Simulation summary

With r2SCAN, we obtain for the (110) surface of Mg4Cu intermetallic in No. 87 (remark: on (110), next to Mg) a kinetic barrier to dissociative adsorption of H2 gas with the r2SCAN meta-GGA of 0.91 eV, a r²SCAN co-adsorption energy of adjacent H2 fragments of -0.27 eV and a DFT-r2SCAN transition-state energy for bond cleavage in H2 of 0.91 eV.